Computed values

According to r2SCAN, Sr2Ni3PdSn4 (P-4m2) has a reflectance (450 nm) of 43 %, a reflectance (550 nm) of 50 %, a reflectance (633 nm) of 59 % and a reflectance (650 nm) of 60 %.

According to r2SCAN, Ca2NiSn3 (Fmmm) has a reflectance (450 nm) of 44 %, a reflectance (550 nm) of 43 %, a reflectance (633 nm) of 48 % and a reflectance (650 nm) of 49 %.

According to r2SCAN, MnNiCuGa (F-43m) has a reflectance (450 nm) of 44 %, a reflectance (550 nm) of 46 %, a reflectance (633 nm) of 51 % and a reflectance (650 nm) of 52 %.

At the r2SCAN level, ScTiGa2 (P4/mmm) shows a reflectance (450 nm) of 49 %, a reflectance (550 nm) of 46 %, a reflectance (633 nm) of 47 % and a reflectance (650 nm) of 49 %.

According to r2SCAN, La2RhPdP2O2 (P-4m2) has a reflectance (450 nm) of 28 %, a reflectance (550 nm) of 34 %, a reflectance (633 nm) of 27 % and a reflectance (650 nm) of 26 %.

At the r2SCAN+rVV10 level, La4GePSe2 (P2/m) shows a reflectance (450 nm) of 31 %, a reflectance (550 nm) of 26 %, a reflectance (633 nm) of 27 % and a reflectance (650 nm) of 27 %.

According to r2SCAN, HfMoAl (Pnma) has a reflectance (450 nm) of 47 %, a reflectance (550 nm) of 53 %, a reflectance (633 nm) of 54 % and a reflectance (650 nm) of 54 %.

At the r2SCAN level, Sr4Cu3Au (Pmm2) shows a reflectance (450 nm) of 48 %, a reflectance (550 nm) of 61 %, a reflectance (633 nm) of 60 % and a reflectance (650 nm) of 59 %.

At the r2SCAN level, ZnGa4Al (C2/c) shows a reflectance (450 nm) of 88 %, a reflectance (550 nm) of 88 %, a reflectance (633 nm) of 88 % and a reflectance (650 nm) of 88 %.

At the r2SCAN level, NiAs-type CoAs shows a reflectance (450 nm) of 34 %, a reflectance (550 nm) of 50 %, a reflectance (633 nm) of 54 % and a reflectance (650 nm) of 56 %.

According to r2SCAN, Ca3Mg7Zn2 (R-3m) has a reflectance (450 nm) of 69 %, a reflectance (550 nm) of 73 %, a reflectance (633 nm) of 77 % and a reflectance (650 nm) of 77 %.

At the r2SCAN level, Mn5B3 (I4/mcm) shows a reflectance (450 nm) of 52 %, a reflectance (550 nm) of 57 %, a reflectance (633 nm) of 58 % and a reflectance (650 nm) of 58 %.